With r²SCAN+U shifted to the HSE06 gap, we obtain for Fe6OF11 (space group No. 8) a refractive index in the long-wavelength limit of 1.65, a clamped-ion dielectric permittivity ε(∞) of 2.72, a 589 nm refractive index of 1.69, a birefringence in the long-wavelength limit of 0.120, a Δn(589 nm) of 0.170 and a threshold energy for direct absorption of 1 per micrometer of 1.95 eV.
With r²SCAN+U shifted to the HSE06 gap, we obtain for NiP2O7 (space group No. 2) a refractive index in the long-wavelength limit of 2.32, a clamped-ion dielectric permittivity ε(∞) of 5.37, a 589 nm refractive index of 2.94, a birefringence in the long-wavelength limit of 0.390, a Δn(589 nm) of 1.067 and a threshold energy for direct absorption of 1 per micrometer of 2.14 eV.
Calculations on Cs5AuPoO2 (space group No. 123) with r²SCAN+rVV10 shifted to the HSE06 gap yield a refractive index in the long-wavelength limit of 1.94, a clamped-ion dielectric permittivity ε(∞) of 3.76, a 589 nm refractive index of 2.04, a birefringence in the long-wavelength limit of 0.103, a Δn(589 nm) of 0.152 and a threshold energy for direct absorption of 1 per micrometer of 2.64 eV.
With r²SCAN+rVV10 shifted to the HSE06 gap, we obtain for SrCaMgBi2 (space group No. 36) a refractive index in the long-wavelength limit of 3.33, a clamped-ion dielectric permittivity ε(∞) of 11.1, a 589 nm refractive index of 4.43, a birefringence in the long-wavelength limit of 0.040, a Δn(589 nm) of 0.466 and a threshold energy for direct absorption of 1 per micrometer of 1.12 eV.
With r²SCAN+rVV10 shifted to the HSE06 gap, we obtain for CaBi2Te4 (space group No. 166) a refractive index in the long-wavelength limit of 3.80, a clamped-ion dielectric permittivity ε(∞) of 14.4, a 589 nm refractive index of 5.04, a birefringence in the long-wavelength limit of 0.209, a Δn(589 nm) of 0.593 and a threshold energy for direct absorption of 1 per micrometer of 1.46 eV.
Calculations on La3BiO3 (space group No. 12) with r²SCAN shifted to the HSE06 gap yield a refractive index in the long-wavelength limit of 2.96, a clamped-ion dielectric permittivity ε(∞) of 8.74, a 589 nm refractive index of 3.26, a birefringence in the long-wavelength limit of 0.486, a Δn(589 nm) of 1.777 and a threshold energy for direct absorption of 1 per micrometer of 1.33 eV.
With r²SCAN+rVV10 shifted to the HSE06 gap, we obtain for C15H9NO4S (space group No. 2) a refractive index in the long-wavelength limit of 1.88, a clamped-ion dielectric permittivity ε(∞) of 3.52, a 589 nm refractive index of 1.95, a birefringence in the long-wavelength limit of 0.364, a Δn(589 nm) of 0.426 and a Vd of 14.
With r²SCAN+U shifted to the HSE06 gap, we obtain for V2OF5 (space group P1) a refractive index in the long-wavelength limit of 1.82, a clamped-ion dielectric permittivity ε(∞) of 3.33, a 589 nm refractive index of 1.94, a birefringence in the long-wavelength limit of 0.352, a Δn(589 nm) of 0.473 and a Vd of 7.4.
Calculations on Zn3MnSe4 (space group No. 121) with r²SCAN shifted to the HSE06 gap yield a refractive index in the long-wavelength limit of 2.44, a clamped-ion dielectric permittivity ε(∞) of 5.93, a 589 nm refractive index of 2.60, a birefringence in the long-wavelength limit of 0.001, a Δn(589 nm) of 0.008 and a threshold energy for direct absorption of 1 per micrometer of 2.59 eV.
Calculations on BaTi6O12 (space group No. 2) with r²SCAN+U shifted to the HSE06 gap yield a refractive index in the long-wavelength limit of 2.39, a clamped-ion dielectric permittivity ε(∞) of 5.70, a 589 nm refractive index of 1.92, a birefringence in the long-wavelength limit of 0.466, a Δn(589 nm) of 0.751 and a threshold energy for direct absorption of 1 per micrometer of 1.40 eV.
Calculations on TiGe2O6 (space group C2/c) with r²SCAN shifted to the HSE06 gap yield a refractive index in the long-wavelength limit of 1.86, a clamped-ion dielectric permittivity ε(∞) of 3.47, a 589 nm refractive index of 1.90, a birefringence in the long-wavelength limit of 0.107, a Δn(589 nm) of 0.119 and a Vd of 32.
Calculations on Ba2SrRe2N6 (space group C2/m) with r²SCAN shifted to the HSE06 gap yield a refractive index in the long-wavelength limit of 2.28, a clamped-ion dielectric permittivity ε(∞) of 5.19, a 589 nm refractive index of 2.39, a birefringence in the long-wavelength limit of 0.275, a Δn(589 nm) of 0.301 and a Vd of 14.
Calculations on PSeCl (space group No. 12) with r²SCAN+rVV10 shifted to the HSE06 gap yield a refractive index in the long-wavelength limit of 2.30, a clamped-ion dielectric permittivity ε(∞) of 5.28, a 589 nm refractive index of 2.44, a birefringence in the long-wavelength limit of 0.461, a Δn(589 nm) of 0.562 and a threshold energy for direct absorption of 1 per micrometer of 3.00 eV.
Calculations on NiSnTeO6 (space group No. 163) with r²SCAN+U shifted to the HSE06 gap yield a refractive index in the long-wavelength limit of 2.03, a clamped-ion dielectric permittivity ε(∞) of 4.14, a 589 nm refractive index of 2.10, a birefringence in the long-wavelength limit of 0.063, a Δn(589 nm) of 0.059 and a threshold energy for direct absorption of 1 per micrometer of 2.97 eV.
With r²SCAN+rVV10 shifted to the HSE06 gap, we obtain for KBSe3 (space group Cc) a refractive index in the long-wavelength limit of 2.26, a clamped-ion dielectric permittivity ε(∞) of 5.09, a 589 nm refractive index of 2.40, a birefringence in the long-wavelength limit of 0.376, a Δn(589 nm) of 0.491 and a threshold energy for direct absorption of 1 per micrometer of 2.55 eV.
Calculations on PS3F (space group No. 7) with r²SCAN+rVV10 shifted to the HSE06 gap yield a refractive index in the long-wavelength limit of 2.09, a clamped-ion dielectric permittivity ε(∞) of 4.35, a 589 nm refractive index of 2.18, a birefringence in the long-wavelength limit of 0.061, a Δn(589 nm) of 0.084 and a Vd of 16.
With r²SCAN+rVV10 shifted to the HSE06 gap, we obtain for 3R-NbS2 a refractive index in the long-wavelength limit of 4.50, a clamped-ion dielectric permittivity ε(∞) of 20.3, a 589 nm refractive index of 2.85, a birefringence in the long-wavelength limit of 1.944, a Δn(589 nm) of 0.762 and a threshold energy for direct absorption of 1 per micrometer of 0.69 eV.
Calculations on Rb2Tl2S3 (space group No. 12) with r²SCAN+rVV10 shifted to the HSE06 gap yield a refractive index in the long-wavelength limit of 3.03, a clamped-ion dielectric permittivity ε(∞) of 9.18, a birefringence in the long-wavelength limit of 2.084, a Δn(589 nm) of 0.970, a threshold energy for direct absorption of 1 per micrometer of 1.21 eV and a calculated absorption onset energy minus bandgap of 0.26 eV.
With r²SCAN+rVV10 shifted to the HSE06 gap, we obtain for Na2Sm2PaS6 (space group No. 12) a refractive index in the long-wavelength limit of 2.24, a clamped-ion dielectric permittivity ε(∞) of 5.02, a 589 nm refractive index of 2.42, a birefringence in the long-wavelength limit of 0.221, a Δn(589 nm) of 0.457 and a threshold energy for direct absorption of 1 per micrometer of 1.83 eV.
Calculations on LaNiPuO6 (space group No. 163) with r²SCAN+U shifted to the HSE06 gap yield a refractive index in the long-wavelength limit of 2.28, a clamped-ion dielectric permittivity ε(∞) of 5.18, a 589 nm refractive index of 2.44, a birefringence in the long-wavelength limit of 0.092, a Δn(589 nm) of 0.135 and a threshold energy for direct absorption of 1 per micrometer of 2.78 eV.
With r²SCAN+rVV10 shifted to the HSE06 gap, we obtain for C4H12F3FeN2O4S (space group No. 2) a refractive index in the long-wavelength limit of 1.60, a clamped-ion dielectric permittivity ε(∞) of 2.56, a 589 nm refractive index of 1.62, a birefringence in the long-wavelength limit of 0.026, a Δn(589 nm) of 0.033 and a Vd of 45.
With r²SCAN+rVV10 shifted to the HSE06 gap, we obtain for C5H3CuN5O2 (space group C2/c) a refractive index in the long-wavelength limit of 1.83, a clamped-ion dielectric permittivity ε(∞) of 3.36, a 589 nm refractive index of 1.89, a birefringence in the long-wavelength limit of 0.402, a Δn(589 nm) of 0.467 and a Vd of 15.
Calculations on PbPt(PO4)2 (space group No. 12) with r²SCAN shifted to the HSE06 gap yield a refractive index in the long-wavelength limit of 1.98, a clamped-ion dielectric permittivity ε(∞) of 3.92, a 589 nm refractive index of 2.04, a birefringence in the long-wavelength limit of 0.110, a Δn(589 nm) of 0.130 and a Vd of 23.
Calculations on Sb4SiTe7 (space group P-3m1) with r²SCAN+rVV10 shifted to the HSE06 gap yield a refractive index in the long-wavelength limit of 6.61, a clamped-ion dielectric permittivity ε(∞) of 43.7, a 589 nm refractive index of 4.26, a birefringence in the long-wavelength limit of 0.628, a Δn(589 nm) of 0.923 and a threshold energy for direct absorption of 1 per micrometer of 0.53 eV.
Calculations on Cs3RhBr6 (space group No. 12) with r²SCAN+rVV10 shifted to the HSE06 gap yield a refractive index in the long-wavelength limit of 1.85, a clamped-ion dielectric permittivity ε(∞) of 3.42, a 589 nm refractive index of 1.92, a birefringence in the long-wavelength limit of 0.021, a Δn(589 nm) of 0.024 and a Vd of 17.
With r²SCAN+rVV10 shifted to the HSE06 gap, we obtain for TlRuBrCl6 (space group P1) a refractive index in the long-wavelength limit of 2.24, a clamped-ion dielectric permittivity ε(∞) of 5.04, a 589 nm refractive index of 2.32, a birefringence in the long-wavelength limit of 0.624, a Δn(589 nm) of 0.689 and a threshold energy for direct absorption of 1 per micrometer of 1.69 eV.
With r²SCAN shifted to the HSE06 gap, we obtain for AgIrF7 (space group Pnma) a refractive index in the long-wavelength limit of 2.25, a clamped-ion dielectric permittivity ε(∞) of 5.05, a birefringence in the long-wavelength limit of 0.661, a Δn(589 nm) of 4.861 and a threshold energy for direct absorption of 1 per micrometer of 1.57 eV.
With r²SCAN+rVV10 shifted to the HSE06 gap, we obtain for C16H16O4S (space group No. 2) a refractive index in the long-wavelength limit of 1.96, a clamped-ion dielectric permittivity ε(∞) of 3.84, a 589 nm refractive index of 2.15, a birefringence in the long-wavelength limit of 0.731, a Δn(589 nm) of 1.048 and a Vd of 4.7.
With r²SCAN+rVV10 shifted to the HSE06 gap, we obtain for YZnCl5 (space group No. 15) a refractive index in the long-wavelength limit of 1.77, a clamped-ion dielectric permittivity ε(∞) of 3.12, a 589 nm refractive index of 1.80, a birefringence in the long-wavelength limit of 0.032, a Δn(589 nm) of 0.035 and a Vd of 38.
With r²SCAN+rVV10 shifted to the HSE06 gap, we obtain for HfSeS (space group No. 12) a refractive index in the long-wavelength limit of 2.90, a clamped-ion dielectric permittivity ε(∞) of 8.39, a 589 nm refractive index of 3.44, a birefringence in the long-wavelength limit of 0.497, a Δn(589 nm) of 0.840 and a threshold energy for direct absorption of 1 per micrometer of 1.58 eV. As measured, HfSeS (CdI2 type, P-3m1) has an electronic permittivity of 9.8 (in the basal plane, 298 K, infrared reflectance).
Calculations on Cd2Ti3O8 (space group No. 12) with r²SCAN shifted to the HSE06 gap yield a refractive index in the long-wavelength limit of 2.17, a clamped-ion dielectric permittivity ε(∞) of 4.71, a 589 nm refractive index of 2.24, a birefringence in the long-wavelength limit of 0.107, a Δn(589 nm) of 0.120 and a Vd of 23.
With r²SCAN+U shifted to the HSE06 gap, we obtain for MgMn2(PO4)2 (space group No. 1) a refractive index in the long-wavelength limit of 1.63, a clamped-ion dielectric permittivity ε(∞) of 2.65, a 589 nm refractive index of 1.64, a birefringence in the long-wavelength limit of 0.020, a Δn(589 nm) of 0.020 and a Vd of 63.